Computed values

CdIn2O4 (P-42m); TM; unit cell volume: 122.1 Å³; number of formula units Z: 1
Hf4CuAl2 (Cmmm); DFT (r2SCAN); unit cell volume: 256.6 Å³; number of atoms in the cell: 14
Cs2O (P42/mnm); DFT (r2SCAN); unit cell volume: 213.4 Å³; number of atoms in the cell: 6; volume per atom: 35.56 Å³
Ba2AlSn2 (C2/m); DFT (r2SCAN); unit cell volume (20 atoms): 723.4 Å³; volume per atom: 36.17 Å³
MnFe7B8 (Cm); DFT (PBEsol); unit cell volume (Z = 2): 248.9 Å³; volume per atom: 7.779 Å³
Sr3Sn2O7 (I4/mmm); DFT (PBE); unit cell volume: 352.5 Å³; number of atoms in the cell: 24
GaMo4Se8 (Imm2); DFT (r2SCAN); unit cell volume: 538.7 Å³; number of formula units Z: 2
ZnGa2SiAs4 (I-42m); DFT (r2SCAN); unit cell volume (Z = 2): 353.6 Å³; volume per atom: 22.10 Å³